First-principles data

When Ba3NBi (space group P63/mmc) is calculated with GGA-PBE, the volume of the conventional unit cell (Z = 2) is 348.7 Å³.

When V3Se5 (space group C2/m) is calculated with r2SCAN+rVV10, the unit cell volume is 2573 Å³, the number of formula units Z is 16 and the volume per atom is 20.10 Å³.

When CrSe2 (space group Pa-3) is calculated with r2SCAN+rVV10, the cell volume V (12 atoms) is 226.2 Å³.

We ran AM05 on B2 RuTa and found that its unit cell volume (2 atoms) is 30.78 Å³.